Computed values

[r²SCAN] WTi2MoC4 (R3m): unit cell volume (hexagonal axes) = 245.4 Å³, number of formula units Z = 3, volume per atom = 10.22 Å³
[SevenNet-l3i5 (machine-learned potential)] HfTiZr2Ni2Si6 (Cm): unit cell volume = 377.9 Å³, number of atoms in the cell = 24, volume per atom = 15.75 Å³
[GGA-PBE] RuPdIr₂Ge₄ (Pm, monoclinic): unit cell volume = 128.4 Å³, number of atoms in the cell = 8
[r²SCAN] Pd₁₃Ag₃ (Amm2, orthorhombic): unit cell volume (32 atoms) = 490.9 Å³
[r²SCAN] Nb3GaC2 (R3m): unit cell volume (hexagonal axes, Z = 3) = 240.1 Å³
[MACE-MPA-0+D3(BJ) (machine-learned potential)] Na₂ZnGeO₄ (C222₁, orthorhombic): unit cell volume (Z = 4) = 435.5 Å³, volume per atom = 13.61 Å³
[rMS-RPBEl] Ru₄Al₅Ge (Cmmm, orthorhombic): unit cell volume (Z = 2) = 273.6 Å³
[LDA] MgCuS₂ (P4mm, tetragonal): unit cell volume = 228.8 Å³, number of atoms in the cell = 12
[PET-MAD-S 1.6 (machine-learned potential)] AgBeN (P2₁/c, monoclinic): unit cell volume = 138.7 Å³, number of formula units Z = 4, volume per atom = 11.56 Å³
[GGA-PBEsol] cesium tin bromide (R3̄c, rhombohedral): unit cell volume (hexagonal axes) = 1137 Å³, number of formula units Z = 6
[HSE06+D3] SrCaPI (R3m, rhombohedral): unit cell volume (hexagonal axes) = 362.6 Å³, number of atoms in the cell = 12, volume per atom = 30.22 Å³
[PET-OMAD-S+D3(BJ) (machine-learned potential)] Cu₄Mg₂SiGeSe₄S₄ (Amm2, orthorhombic): unit cell volume = 622.7 Å³, number of formula units Z = 2
[HSE] MgHgGe₂As₄ (I4̄, tetragonal): unit cell volume = 399.9 Å³, number of formula units Z = 2
[r²SCAN] CaSnF₆ (P312, trigonal): unit cell volume = 122.0 Å³, number of formula units Z = 1
[LDA] phosphorus (Cmce, orthorhombic): unit cell volume (8 atoms) = 135.1 Å³
[r2SCAN0] β-gallium(II) sulfide (P6₃/mmc, hexagonal): unit cell volume = 179.2 Å³, number of formula units Z = 4
[r2SCANh] BaSiTe3 (P-1): unit cell volume (10 atoms) = 374.1 Å³
[GGA-PBEsol] CGeSi4 (Imm2): unit cell volume (12 atoms) = 200.9 Å³
[GGA-PBEsol] Sc₅AlN₆ (P2/m, monoclinic): unit cell volume = 129.0 Å³, number of atoms in the cell = 12
[r²SCAN] Cs2BaMnBr6 (P-3m1): unit cell volume = 417.8 Å³, number of atoms in the cell = 10
[GGA-PBEsol] Ca2PdNiZn (Imm2): unit cell volume = 195.8 Å³, number of atoms in the cell = 10
[GGA-PBEsol] LiCl (F-43m): unit cell volume (8 atoms) = 161.1 Å³, volume per atom = 20.14 Å³
[r²SCAN] Ga5PAs4 (R3m): unit cell volume (hexagonal axes) = 666.3 Å³, number of formula units Z = 3
[r²SCAN] CsIrS2 (R3m): unit cell volume (hexagonal axes) = 270.5 Å³, number of atoms in the cell = 12
[LDA] Cs₂SiP₂ (Ibam, orthorhombic): unit cell volume (Z = 4) = 606.5 Å³, volume per atom = 30.32 Å³
[Stillinger-Weber (force field)] Cd₈S₆TeSe (Pm, monoclinic): unit cell volume (16 atoms) = 419.5 Å³, volume per atom = 26.22 Å³
[PET-OMat-S (machine-learned potential)] MoGeSi (P21/m): unit cell volume = 182.2 Å³, number of atoms in the cell = 12
[PET-OMAD-S (machine-learned potential)] PdCuZn₂ (P4/mmm, tetragonal) (remark: doubtful: it relaxed to a cell whose proportions differ from the given one's by over 8%): unit cell volume = 52.15 Å³, number of atoms in the cell = 4
[RPBE] MgCd₂SeTe₂ (Cm, monoclinic): unit cell volume = 412.9 Å³, number of formula units Z = 2, volume per atom = 34.40 Å³
[GGA-PBEsol] K₂PbSnBi₂ (P3m1, trigonal): unit cell volume = 230.1 Å³, number of formula units Z = 1
[HSE] inverse spinel MgGa2O4 (Imma): unit cell volume (Z = 4) = 282.5 Å³
[MACE-MPA-0 (machine-learned potential)] Bi₂LaAlO₆ (R3, rhombohedral): unit cell volume (hexagonal axes) = 443.5 Å³, number of atoms in the cell = 30